{"formula": "orthorhombic Mo2WPt6Cu3", "sg": "#65", "xc": "DFT-PBEsol", "unit cell volume (24 atoms) [Å³]": 338.4}